Q: What does r2SCAN give for the Sr-Al-Bi compound Sr14Al8Bi3 [R-3, rhombohedral]?
A: The energy above the hull (EAH) is 0.0 meV atom⁻¹, the E_coh is 2.95 eV atom⁻¹, the electronic density of states at the Fermi level N(EF) is 0.30 per eV per atom, the bare Sommerfeld coefficient is 17.5 mJ/(mol K²), the D_calc is 3.94 g cm⁻³ and the DFT+SOC formation energy is -0.516 eV atom⁻¹.

Task: estimate the r2SCAN result for lanthanum gold silicide (LaAuSi) [P6_3/mmc, hexagonal].
Answer: energy above the hull (EAH) 0.0 meV atom⁻¹, E_coh 4.95 eV atom⁻¹, electronic density of states at the Fermi level N(EF) 0.36 per eV per atom, bare Sommerfeld coefficient 2.55 mJ/(mol K²), D_calc 8.61 g cm⁻³ and DFT+SOC formation energy -0.969 eV atom⁻¹

Task: estimate the r2SCAN result for Y3RhAg2 [P-3m1].
Answer: energy above the hull (EAH) 13 meV atom⁻¹, E_coh 4.42 eV atom⁻¹, electronic density of states at the Fermi level N(EF) 0.70 per eV per atom, bare Sommerfeld coefficient 9.90 mJ/(mol K²) and D_calc 7.24 g cm⁻³

Q: What does r2SCAN give for scandium hafnium nickel silicide (Sc2HfNi4Si4) [Immm, orthorhombic]?
A: The energy above the hull (EAH) is 15 meV atom⁻¹, the E_coh is 5.55 eV atom⁻¹, the electronic density of states at the Fermi level N(EF) is 0.59 per eV per atom, the bare Sommerfeld coefficient is 15.2 mJ/(mol K²), the D_calc is 6.67 g cm⁻³ and the DFT+SOC formation energy is -0.853 eV atom⁻¹.

Q: What does r2SCAN give for the Nb-V-W-Mo compound NbVWMo [F-43m, cubic]?
A: The energy above the hull (EAH) is 39 meV atom⁻¹, the E_coh is 6.25 eV atom⁻¹, the electronic density of states at the Fermi level N(EF) is 0.76 per eV per atom, the bare Sommerfeld coefficient is 7.16 mJ/(mol K²), the D_calc is 11.29 g cm⁻³ and the DFT+SOC formation energy is -0.067 eV atom⁻¹.

Q: What does r2SCAN give for NbCoNiB2 [I-4m2]?
A: The energy above the hull (EAH) is 18 meV atom⁻¹, the E_coh is 6.16 eV atom⁻¹, the electronic density of states at the Fermi level N(EF) is 0.41 per eV per atom, the bare Sommerfeld coefficient is 4.85 mJ/(mol K²) and the D_calc is 8.05 g cm⁻³.

Q: What does r²SCAN+rVV10 give for Sn4AsSe7 [Cm]?
A: The energy above the hull (EAH) is 62 meV atom⁻¹, the E_coh is 3.34 eV atom⁻¹, the electronic density of states at the Fermi level N(EF) is 0.33 per eV per atom, the bare Sommerfeld coefficient is 9.4 mJ/(mol K²), the D_calc is 5.84 g cm⁻³ and the DFT+SOC formation energy is -0.344 eV atom⁻¹.

Task: estimate the r2SCAN result for strontium zinc silicide (SrZnSi2) [Pnma, orthorhombic].
Answer: energy above the hull (EAH) 50 meV atom⁻¹, E_coh 3.51 eV atom⁻¹, electronic density of states at the Fermi level N(EF) 0.13 per eV per atom, bare Sommerfeld coefficient 1.20 mJ/(mol K²) and D_calc 4.23 g cm⁻³

Q: What does r2SCAN give for the Sr-Mg-Au compound SrMg6Au4 [P-6m2, hexagonal]?
A: The energy above the hull (EAH) is 5 meV atom⁻¹, the E_coh is 2.92 eV atom⁻¹, the electronic density of states at the Fermi level N(EF) is 0.46 per eV per atom, the bare Sommerfeld coefficient is 12.0 mJ/(mol K²), the D_calc is 7.32 g cm⁻³ and the DFT+SOC formation energy is -0.596 eV atom⁻¹.

Task: estimate the r²SCAN+rVV10 result for Sn3P4 [R-3m].
Answer: energy above the hull (EAH) 94 meV atom⁻¹, E_coh 3.48 eV atom⁻¹, electronic density of states at the Fermi level N(EF) 0.21 per eV per atom, bare Sommerfeld coefficient 3.50 mJ/(mol K²), D_calc 4.76 g cm⁻³ and DFT+SOC formation energy 0.035 eV atom⁻¹

Q: What does r2SCAN give for NbCo10B3 [Fm-3m]?
A: The energy above the hull (EAH) is 60 meV atom⁻¹, the E_coh is 5.32 eV atom⁻¹, the electronic density of states at the Fermi level N(EF) is 0.36 per eV per atom, the bare Sommerfeld coefficient is 12.0 mJ/(mol K²) and the D_calc is 8.41 g cm⁻³.

Q: What does r2SCAN give for the Zr-Be compound ZrBe13 [Fm-3c, cubic]?
A: The energy above the hull (EAH) is 0.0 meV atom⁻¹, the E_coh is 4.15 eV atom⁻¹, the electronic density of states at the Fermi level N(EF) is 0.19 per eV per atom, the bare Sommerfeld coefficient is 6.2 mJ/(mol K²) and the D_calc is 2.77 g cm⁻³.
In experiments on ZrBe13 (Fm-3c), the density is 2.712 g/cm³ (X-ray density).

Q: What does r2SCAN give for Mn3Co3Si2 [R3m]?
A: The energy above the hull (EAH) is 23 meV atom⁻¹, the E_coh is 4.57 eV atom⁻¹, the electronic density of states at the Fermi level N(EF) is 0.32 per eV per atom, the bare Sommerfeld coefficient is 6.00 mJ/(mol K²) and the D_calc is 7.37 g cm⁻³.

Task: estimate the r2SCAN result for the Ag-Al compound AgAl7 [Fmmm, orthorhombic].
Answer: energy above the hull (EAH) 43 meV atom⁻¹, E_coh 3.47 eV atom⁻¹, electronic density of states at the Fermi level N(EF) 0.36 per eV per atom, bare Sommerfeld coefficient 6.80 mJ/(mol K²) and D_calc 3.80 g cm⁻³

Q: What does r2SCAN give for scandium nickel arsenide (ScNi5As) [P4/mmm, tetragonal]?
A: The energy above the hull (EAH) is 135 meV atom⁻¹, the E_coh is 4.64 eV atom⁻¹, the electronic density of states at the Fermi level N(EF) is 0.25 per eV per atom, the bare Sommerfeld coefficient is 4.13 mJ/(mol K²) and the D_calc is 7.71 g cm⁻³.

Q: What does r2SCAN give for the Sr-Ag-Au compound Sr2AgAu [Pmc2_1, orthorhombic]?
A: The energy above the hull (EAH) is 0.0 meV atom⁻¹, the E_coh is 3.03 eV atom⁻¹, the electronic density of states at the Fermi level N(EF) is 0.50 per eV per atom, the bare Sommerfeld coefficient is 4.72 mJ/(mol K²), the D_calc is 6.57 g cm⁻³ and the DFT+SOC formation energy is -0.561 eV atom⁻¹.

Q: What does r2SCAN give for ordered Pd7In0.5Al0.5 [P4/mmm, tetragonal]?
A: The energy above the hull (EAH) is 18 meV atom⁻¹, the E_coh is 4.25 eV atom⁻¹, the electronic density of states at the Fermi level N(EF) is 1.02 per eV per atom, the bare Sommerfeld coefficient is 19.20 mJ/(mol K²) and the D_calc is 11.24 g cm⁻³.

Task: estimate the r2SCAN result for strontium nickel germanide (Sr2Ni3Ge2) [Pmma, orthorhombic].
Answer: energy above the hull (EAH) 41 meV atom⁻¹, E_coh 4.05 eV atom⁻¹, electronic density of states at the Fermi level N(EF) 0.61 per eV per atom, bare Sommerfeld coefficient 10.01 mJ/(mol K²) and D_calc 6.00 g cm⁻³

Task: estimate the r2SCAN result for lanthanum copper silicide (La2CuSi3) [Fmmm, orthorhombic].
Answer: energy above the hull (EAH) 0.0 meV atom⁻¹, E_coh 5.10 eV atom⁻¹, electronic density of states at the Fermi level N(EF) 0.31 per eV per atom, bare Sommerfeld coefficient 4.38 mJ/(mol K²) and D_calc 5.49 g cm⁻³

Task: estimate the r2SCAN result for the W-Pt compound WPt [Amm2, orthorhombic].
Answer: energy above the hull (EAH) 79 meV atom⁻¹, E_coh 7.01 eV atom⁻¹, electronic density of states at the Fermi level N(EF) 0.58 per eV per atom, bare Sommerfeld coefficient 2.72 mJ/(mol K²), D_calc 20.5 g cm⁻³ and DFT+SOC formation energy -0.162 eV atom⁻¹

Task: estimate the r2SCAN result for the V-Fe-Zn compound VFe4Zn [F-43m, cubic].
Answer: energy above the hull (EAH) 114 meV atom⁻¹, E_coh 4.11 eV atom⁻¹, electronic density of states at the Fermi level N(EF) 0.33 per eV per atom, bare Sommerfeld coefficient 4.62 mJ/(mol K²) and D_calc 7.41 g cm⁻³

Task: estimate the r²SCAN+rVV10 result for Sc2HCl3 [C2/m, monoclinic].
Answer: energy above the hull (EAH) 82 meV atom⁻¹, E_coh 4.32 eV atom⁻¹, electronic density of states at the Fermi level N(EF) 0.27 per eV per atom, bare Sommerfeld coefficient 3.78 mJ/(mol K²) and D_calc 2.71 g cm⁻³

Q: What does r2SCAN give for Zr7As2P2 [Imm2, orthorhombic]?
A: The energy above the hull (EAH) is 19 meV atom⁻¹, the E_coh is 5.95 eV atom⁻¹, the electronic density of states at the Fermi level N(EF) is 0.47 per eV per atom, the bare Sommerfeld coefficient is 12.2 mJ/(mol K²) and the D_calc is 6.58 g cm⁻³.

Task: estimate the r2SCAN result for the Ba-Ca-Mg compound BaCa4Mg [Pmma, orthorhombic].
Answer: energy above the hull (EAH) 42 meV atom⁻¹, E_coh 2.00 eV atom⁻¹, electronic density of states at the Fermi level N(EF) 0.86 per eV per atom, bare Sommerfeld coefficient 12.18 mJ/(mol K²) and D_calc 2.02 g cm⁻³